Calculated properties

Within GGA-PBEsol, AlScN₂ in P-4m2 (biaxially strained by +2% in the (001) plane) is found to have an elastic modulus C33 of 185.3 GPa, an elastic modulus C44 of 78.84 GPa, a strain energy Es of 4.835 meV/atom, a mean biaxial stress (tension positive) of 3.068 GPa, a polycrystalline Poisson's ratio ν (Hill average) of 0.338 and a longitudinal wave speed cL in a polycrystal of 8.459 km s⁻¹.